Computed values

Zn₂Au₆Ag (space group C2/m, monoclinic) was studied in r2SCAN meta-GGA, where its shear modulus equals 17.5 GPa, its Young's modulus equals 50.3 GPa, its Poisson ratio equals 0.44, its density equals 15.6 g/cm³, its hydrostatic bulk modulus equals 128 GPa and its universal anisotropy index equals 9.2.
Within r2SCAN meta-GGA, In₈PdCa₂ (space group P4/mmm, tetragonal) is found to have a shear modulus of 26.1 GPa, a Young's modulus of 67.0 GPa, a Poisson ratio of 0.28, a density of 6.83 g/cm³, a hydrostatic bulk modulus of 51.4 GPa and a universal anisotropy index of 0.07.
PtRuV₂ (space group Cmmm, orthorhombic) was studied in r2SCAN meta-GGA, where its shear modulus equals 122 GPa and its Young's modulus equals 314 GPa.
Within r2SCAN meta-GGA, AgCa₃Si₃ (space group C2/m, monoclinic) is found to have a shear modulus of 42.8 GPa, a Young's modulus of 103 GPa, a Poisson ratio of 0.20, a density of 3.28 g/cm³, a hydrostatic bulk modulus of 57.7 GPa and a universal anisotropy index of 0.13.
PdPbO₂ (space group I4/mmm, tetragonal) was studied in r2SCAN meta-GGA, where its shear modulus equals 13 GPa and its Young's modulus equals 37 GPa.
NdRhIn5 (space group P4/mmm) was studied in r2SCAN meta-GGA, where its shear modulus equals 42.0 GPa, its Young's modulus equals 107 GPa, its Poisson ratio equals 0.27, its density equals 8.30 g/cm³, its hydrostatic bulk modulus equals 76.7 GPa and its universal anisotropy index equals 0.06.
CrZn₂F₆ (space group P2₁/c, monoclinic) was studied in r²SCAN+U, where its shear modulus equals 23.8 GPa, its Young's modulus equals 62.9 GPa, its Poisson ratio equals 0.32, its density equals 4.36 g/cm³, its hydrostatic bulk modulus equals 52.6 GPa and its universal anisotropy index equals 1.2.
Within r2SCAN meta-GGA, Sc₅GeS₄ (space group I4/m, tetragonal) is found to have a shear modulus of 63.2 GPa, a Young's modulus of 156 GPa, a Poisson ratio of 0.24, a density of 3.85 g/cm³, a hydrostatic bulk modulus of 98.4 GPa and a universal anisotropy index of 0.68.
Fe₆HoGe₆ (space group Cmcm, orthorhombic) was studied in r2SCAN meta-GGA, where its shear modulus equals 83 GPa and its Young's modulus equals 205 GPa.
ZnBaF₆ (space group R-3m, rhombohedral) was studied in r2SCAN meta-GGA, where its shear modulus equals 21.9 GPa, its Young's modulus equals 58.1 GPa, its Poisson ratio equals 0.33, its density equals 4.68 g/cm³, its hydrostatic bulk modulus equals 55.3 GPa and its universal anisotropy index equals 1.0.
Within r2SCAN meta-GGA, Sc₂SrO₄ (space group C2/c, monoclinic) is found to have a shear modulus of 65.8 GPa, a Young's modulus of 170 GPa, a Poisson ratio of 0.29, a density of 4.28 g/cm³, a hydrostatic bulk modulus of 134 GPa and a universal anisotropy index of 0.36. Experimentally, Sc2SrO4 (Pnma) has a density of 4.59 g/cm³.
Ru₂Cd₃O₉ (space group P-1, triclinic) was studied in r2SCAN meta-GGA, where its shear modulus equals 24 GPa and its Young's modulus equals 65 GPa.
Within r2SCAN meta-GGA, Ni₂ZnO₃ (space group P-3m1, trigonal) is found to have a shear modulus of 88 GPa and a Young's modulus of 232 GPa.
Within r²SCAN+rVV10, GeBr₂ (space group P2₁/c, monoclinic) is found to have a shear modulus of 8.1 GPa, a Young's modulus of 20.3 GPa, a Poisson ratio of 0.26, a density of 4.32 g/cm³, a hydrostatic bulk modulus of 13.5 GPa and a universal anisotropy index of 0.66.
AlMgYLa (space group F-43m, cubic) was studied in r2SCAN meta-GGA, where its shear modulus equals 33.8 GPa, its Young's modulus equals 82.4 GPa, its Poisson ratio equals 0.22, its density equals 4.28 g/cm³, its hydrostatic bulk modulus equals 49.1 GPa and its universal anisotropy index equals 1.8.
Within r2SCAN meta-GGA, IrPd2Zn3Ga3 (space group P-62m) is found to have a shear modulus of 40.1 GPa, a Young's modulus of 110 GPa, a Poisson ratio of 0.37, a density of 10.1 g/cm³, a hydrostatic bulk modulus of 129 GPa and a universal anisotropy index of 0.39.